Computed values

HSE06 predicts that the (0 0 1) surface of nickel tantalate in P4$_2$/mnm (4.5 Å film) has a largest atomic spin magnetic moment of 1.762 μB.

TASK predicts that CsRbVF$_2$Br$_4$ in I-4m2 has a largest atomic spin magnetic moment of 1.131 μB.

MS-PBEl predicts that Cs$_2$MoBr$_6$ in P-3m1 has a largest atomic spin magnetic moment of 1.717 μB.

r²SCAN predicts that V2SnO6 in P-31m (spins alternating (11-20) planes) has a largest atomic spin magnetic moment of 0.000 μB and an energy relative to the solution obtained from ferromagnetic initial spins of 39.52 meV per V atom.